Computed values

Ti3NbMn (C2/m) / DFT-r2SCAN / ε′(633 nm) 3.0 / imaginary part of the dielectric constant at a wavelength of 633 nm 29
La2OSe2 (Pnma) / r2SCAN+rVV10 / calculated min. direct gap 2.11 eV